Calculated properties

According to r²SCAN, Y6Ru5Rh [Immm, orthorhombic] has a conventional cell volume (24 atoms) of 469.4 Å³ and a volume per atom of 19.56 Å³.